Calculated properties

Boltzmann equation in the hybrid HSE06 run on NdBa2SbO6 (space group R-3, No. 148) finished: wave-like tunneling fraction of κ_L at 300 K from the Boltzmann transport equation with HSE06 = 27.66 %, lattice thermal conductivity anisotropy ratio κ_max/κ_min at 300 K (BTE, HSE06) = 1.08, lattice thermal conductivity along the least conductive direction at 300 K (BTE, HSE06) = 1.30 W/m·K, average fractional linewidth Γ/ω at T = 300 K from the HSE06 phonon BTE = 4.81 %, orientation-averaged phonon thermal conductivity at 300 K calculated with the HSE06 hybrid functional = 1.33 W/m·K